Simulation summary

GGA-PBEsol predicts that Ni2 Pu2 Sn1 [No. 127] (remark: not the ground state) has a total spin moment of 10.1 μB/formula unit.